r²SCAN+rVV10 predicts that YTlI4 in C2/m, monoclinic has an average electron effective mass of 0.85 m_0.